Calculated properties

Y4BiAs2Se [P2/m, No. 10] by r²SCAN+rVV10 → N_4d(EF) of Y in states/(eV·Y atom) 0.39, N_6s(EF) of Bi in states/(eV·Bi atom) 0.002, N_6p(EF) of Bi in states/(eV·Bi atom) 0.098, N_4s(EF) of As in states/(eV·As atom) 0.002, N_4p(EF) of As in states/(eV·As atom) 0.057, N_4p(EF) of Se in states/(eV·Se atom) 0.053
Y3NiPd [C2/m, No. 12] by r²SCAN → N_4d(EF) of Y in states/(eV·Y atom) 0.92, N_3d(EF) of Ni in states/(eV·Ni atom) 0.33, N_4d(EF) of Pd in states/(eV·Pd atom) 0.11
Ca2MgAl2 [Immm, No. 71] by r²SCAN → N_3d(EF) of Ca in states/(eV·Ca atom) 0.50, N_3p(EF) of Al in states/(eV·Al atom) 0.49
CrB-type NdGa by r²SCAN → N_5d(EF) of Nd in states/(eV·Nd atom) 1.03, N_4s(EF) of Ga in states/(eV·Ga atom) 0.010, N_4p(EF) of Ga in states/(eV·Ga atom) 0.44
Sr3Ir2Ga9 [Immm, No. 71] by r²SCAN → N_4d(EF) of Sr in states/(eV·Sr atom) 0.27, N_5d(EF) of Ir in states/(eV·Ir atom) 0.40, N_4s(EF) of Ga in states/(eV·Ga atom) 0.033, N_4p(EF) of Ga in states/(eV·Ga atom) 0.23
Sr6IrPt [Amm2] by r²SCAN+rVV10 → N_4d(EF) of Sr in states/(eV·Sr atom) 0.53, N_5d(EF) of Ir in states/(eV·Ir atom) 0.33, N_5d(EF) of Pt in states/(eV·Pt atom) 0.10
BaPd2Bi2 [P4/nmm, No. 129] by r²SCAN+rVV10 → N_5d(EF) of Ba in states/(eV·Ba atom) 0.50, N_4d(EF) of Pd in states/(eV·Pd atom) 0.34, N_6s(EF) of Bi in states/(eV·Bi atom) 0.045, N_6p(EF) of Bi in states/(eV·Bi atom) 0.61
Sr2Pd4Sn3Sb [P-4m2, No. 115] by r²SCAN → N_4d(EF) of Sr in states/(eV·Sr atom) 0.41, N_4d(EF) of Pd in states/(eV·Pd atom) 0.25, N_5s(EF) of Sn in states/(eV·Sn atom) 0.063, N_5p(EF) of Sn in states/(eV·Sn atom) 0.58, N_5s(EF) of Sb in states/(eV·Sb atom) 0.047, N_5p(EF) of Sb in states/(eV·Sb atom) 0.36
ScNi3Ga2 [P6/mmm, No. 191] by r²SCAN → N_3d(EF) of Sc in states/(eV·Sc atom) 0.66, N_3d(EF) of Ni in states/(eV·Ni atom) 0.42, N_4s(EF) of Ga in states/(eV·Ga atom) 0.024, N_4p(EF) of Ga in states/(eV·Ga atom) 0.27
GdY2Mg3ZnGa2 [Amm2, No. 38] by r²SCAN → N_5d(EF) of Gd in states/(eV·Gd atom) 0.62, N_4f(EF) of Gd in states/(eV·Gd atom) 0.029, N_4d(EF) of Y in states/(eV·Y atom) 0.59, N_3d(EF) of Zn in states/(eV·Zn atom) 0.004, N_4s(EF) of Ga in states/(eV·Ga atom) 0.006, N_4p(EF) of Ga in states/(eV·Ga atom) 0.41
Sr8In2Al [Immm] by r²SCAN → N_4d(EF) of Sr in states/(eV·Sr atom) 0.52, N_5s(EF) of In in states/(eV·In atom) 0.015, N_5p(EF) of In in states/(eV·In atom) 0.23, N_3p(EF) of Al in states/(eV·Al atom) 0.30
FeRh6Ir5 [Immm, No. 71] by r²SCAN → N_3d(EF) of Fe in states/(eV·Fe atom) 0.61, N_4d(EF) of Rh in states/(eV·Rh atom) 0.92, N_5d(EF) of Ir in states/(eV·Ir atom) 1.04
Tl2EuCl8 [P2/c] by r²SCAN+rVV10 → N_6s(EF) of Tl in states/(eV·Tl atom) 0.17, N_6p(EF) of Tl in states/(eV·Tl atom) 0.003, N_5d(EF) of Eu in states/(eV·Eu atom) 0.027, N_4f(EF) of Eu in states/(eV·Eu atom) 3.58, N_3p(EF) of Cl in states/(eV·Cl atom) 0.052
HfIrGe [Pnma, No. 62] by r²SCAN → N_5d(EF) of Hf in states/(eV·Hf atom) 0.81, N_5d(EF) of Ir in states/(eV·Ir atom) 0.61, N_4s(EF) of Ge in states/(eV·Ge atom) 0.014, N_4p(EF) of Ge in states/(eV·Ge atom) 0.22
ScRuSi [Pnma] by r²SCAN → N_3d(EF) of Sc in states/(eV·Sc atom) 0.90, N_4d(EF) of Ru in states/(eV·Ru atom) 0.80, N_3p(EF) of Si in states/(eV·Si atom) 0.52
Sc6Sb2P [P-62m, No. 189] by r²SCAN → N_3d(EF) of Sc in states/(eV·Sc atom) 0.91, N_5s(EF) of Sb in states/(eV·Sb atom) 0.009, N_5p(EF) of Sb in states/(eV·Sb atom) 0.088, N_3p(EF) of P in states/(eV·P atom) 0.046
La2ScNi2 [P4/mbm, No. 127] by r²SCAN → N_5d(EF) of La in states/(eV·La atom) 1.16, N_4f(EF) of La in states/(eV·La atom) 0.13, N_3d(EF) of Sc in states/(eV·Sc atom) 1.25, N_3d(EF) of Ni in states/(eV·Ni atom) 0.33
Mn2Ni5Al [Fmmm, No. 69] by r²SCAN → N_3d(EF) of Mn in states/(eV·Mn atom) 0.26, N_3d(EF) of Ni in states/(eV·Ni atom) 0.91, N_3p(EF) of Al in states/(eV·Al atom) 0.18
Ag5Br5Cl2 [P-1, No. 2] by r²SCAN+rVV10 → N_4d(EF) of Ag in states/(eV·Ag atom) 0.34, N_4p(EF) of Br in states/(eV·Br atom) 0.45, N_3p(EF) of Cl in states/(eV·Cl atom) 0.38
Sc8Te [P-62m] by r²SCAN → N_3d(EF) of Sc in states/(eV·Sc atom) 0.97, N_5s(EF) of Te in states/(eV·Te atom) 0.007, N_5p(EF) of Te in states/(eV·Te atom) 0.060
Sr2Ag3Ga5 [Ibam] by r²SCAN → N_4d(EF) of Sr in states/(eV·Sr atom) 0.43, N_4d(EF) of Ag in states/(eV·Ag atom) 0.066, N_4s(EF) of Ga in states/(eV·Ga atom) 0.043, N_4p(EF) of Ga in states/(eV·Ga atom) 0.44
Y3PdZn3Si2 [P-62m, No. 189] by r²SCAN → N_4d(EF) of Y in states/(eV·Y atom) 0.74, N_4d(EF) of Pd in states/(eV·Pd atom) 0.13, N_3d(EF) of Zn in states/(eV·Zn atom) 0.011, N_3p(EF) of Si in states/(eV·Si atom) 0.18
CeEu3O6 [R-3] by r²SCAN → N_5d(EF) of Ce in states/(eV·Ce atom) 0.045, N_4f(EF) of Ce in states/(eV·Ce atom) 0.23, N_5d(EF) of Eu in states/(eV·Eu atom) 0.034, N_4f(EF) of Eu in states/(eV·Eu atom) 3.46, N_2p(EF) of O in states/(eV·O atom) 0.078
Ho3Mn3Ga2Si [P-62m, No. 189] by r²SCAN → N_5d(EF) of Ho in states/(eV·Ho atom) 0.53, N_3d(EF) of Mn in states/(eV·Mn atom) 0.50, N_4s(EF) of Ga in states/(eV·Ga atom) 0.008, N_4p(EF) of Ga in states/(eV·Ga atom) 0.24, N_3p(EF) of Si in states/(eV·Si atom) 0.14
CuZn2Ga [Pmmn] by r²SCAN → N_3d(EF) of Cu in states/(eV·Cu atom) 0.074, N_3d(EF) of Zn in states/(eV·Zn atom) 0.008, N_4s(EF) of Ga in states/(eV·Ga atom) 0.088, N_4p(EF) of Ga in states/(eV·Ga atom) 0.30
MnRuSi2 [Pmma, No. 51] by r²SCAN → N_3d(EF) of Mn in states/(eV·Mn atom) 1.01, N_4d(EF) of Ru in states/(eV·Ru atom) 0.23, N_3p(EF) of Si in states/(eV·Si atom) 0.10
BaPdAl4 [Cmcm, No. 63] by r²SCAN → N_5d(EF) of Ba in states/(eV·Ba atom) 0.40, N_4d(EF) of Pd in states/(eV·Pd atom) 0.12, N_3p(EF) of Al in states/(eV·Al atom) 0.27
Y4MgAl3 [P4/mmm, No. 123] by r²SCAN → N_4d(EF) of Y in states/(eV·Y atom) 0.69, N_3p(EF) of Al in states/(eV·Al atom) 0.17
Sc5O7 [C2/m, No. 12] by r²SCAN → N_3d(EF) of Sc in states/(eV·Sc atom) 0.25, N_2p(EF) of O in states/(eV·O atom) 0.016
Rh6Zn5As [Immm, No. 71] by r²SCAN → N_4d(EF) of Rh in states/(eV·Rh atom) 0.44, N_3d(EF) of Zn in states/(eV·Zn atom) 0.012, N_4s(EF) of As in states/(eV·As atom) 0.024, N_4p(EF) of As in states/(eV·As atom) 0.15
Sr3Ag3Au [C2/m, No. 12] by r²SCAN → N_4d(EF) of Sr in states/(eV·Sr atom) 0.67, N_4d(EF) of Ag in states/(eV·Ag atom) 0.030, N_5d(EF) of Au in states/(eV·Au atom) 0.048
Cu2Au3Al [Cmmm, No. 65] by r²SCAN → N_3d(EF) of Cu in states/(eV·Cu atom) 0.10, N_5d(EF) of Au in states/(eV·Au atom) 0.078, N_3p(EF) of Al in states/(eV·Al atom) 0.32